Crystal	Symmetry	Functional	Result
elemental gallium (Ga)	#166	r²SCAN	volume of the conventional unit cell (hexagonal axes) 55.50 Å³; number of atoms in the cell 3
Li₂PdGa	#216	r²SCAN	volume of the conventional unit cell 221.0 Å³; number of atoms in the cell 16
BaNiRhP₂	#119	GGA-PBEsol	volume of the conventional unit cell 185.0 Å³; number of formula units Z 2
Ga3BAsSb2P	Pm	r²SCAN+SOC	volume of the conventional unit cell 177.8 Å³; number of formula units Z 1